{"compound": "La6MoO12", "space_group": "R-3", "system": "at a pressure of 8 GPa", "method": "PBEsol", "lowest optical phonon at the zone centre (negative if imaginary) [cm⁻¹]": 89.82, "mean electronic relative permittivity": 5.163, "long-wavelength refractive index (mean over directions)": 2.272, "birefringence (extraordinary less ordinary index)": -0.082}
{"compound": "YScAg4", "space_group": "C2/m", "method": "PBEsol", "lowest optical phonon at the zone centre (negative if imaginary) [cm⁻¹]": 78.85}
{"compound": "Ag2B2S3Se", "space_group": "C2", "system": "Be_B center", "method": "r²SCAN with HSE06 band edges", "transition level above valence band (0/-1) [eV]": 0.18, "transition level below conduction band (0/-1) [eV]": 2.56}
{"compound": "Cu2GeS2Se", "space_group": "Cc", "method": "HSE06", "calculated least direct gap [eV]": 1.09}
{"compound": "Mg2Ge (110) [Fm-3m] covered by Al (111) [Fm-3m], lattice match 4", "method": "r²SCAN+rVV10 with HSE06 band edges", "remark": "this method failed a lab check: a barrier's change between two metals on one substrate", "electron barrier [eV]": -0.0186, "hole barrier [eV]": 0.440}
{"compound": "Sr2MgMoO6", "space_group": "I4/m", "system": "(101) surface, ending in half a plane of Mg over O, from the bulk band edges", "method": "HSE06", "surface electron affinity [eV]": 1.69}
{"compound": "CeKNaSe3", "space_group": "P21/m", "method": "r²SCAN+rVV10", "field gradient Vzz (K) [×10²¹ V/m²]": -1.43, "field gradient's asymmetry (K)": 0.39, "quadrupole coupling size (K) [MHz]": 2.08, "highest NQR line (K) [MHz]": 1.07, "field gradient Vzz (Na) [×10²¹ V/m²]": 0.135, "field gradient's asymmetry (Na)": 0.83}
{"compound": "praseodymium oxybromide (PrOBr)", "space_group": "P4/nmm", "system": "at T = 600 K", "method": "r²SCAN+rVV10", "frequency below which heat is carried (50%) [cm-1]": 74, "frequency below which heat is carried (90%) [cm-1]": 390}
{"compound": "AgAuCuZn", "space_group": "I-4m2", "method": "r²SCAN", "elastic constant (C11) [GPa]": 175, "elastic constant (C12) [GPa]": 97.9, "elastic constant (C13) [GPa]": 129, "elastic constant (C33) [GPa]": 131, "elastic constant (C44) [GPa]": 65.5, "elastic constant (C66) [GPa]": 26.8}
{"compound": "AlCu2Ni6", "space_group": "P42/mnm", "method": "r²SCAN", "field gradient Vzz (Cu) [×10²¹ V/m²]": -1.54, "field gradient's asymmetry (Cu)": 0.28, "quadrupole coupling size (Cu) [MHz]": 8.22, "highest NQR line (Cu) [MHz]": 4.16, "field gradient Vzz (Al) [×10²¹ V/m²]": -0.61, "field gradient's asymmetry (Al)": 0.26}
{"compound": "CoFe4Ti", "space_group": "F-43m", "method": "PET-OMat-S (machine-learned potential)", "remark": "without LO-TO splitting", "highest zone-center phonon frequency [cm-1]": 425}
{"compound": "KNaTe", "space_group": "Pnma", "system": "Mg_Na center", "method": "HSE06", "remark": "further charges may be stable", "transition level above valence band (+1/0) [eV]": 2.84, "transition level below conduction band (+1/0) [eV]": 0.06}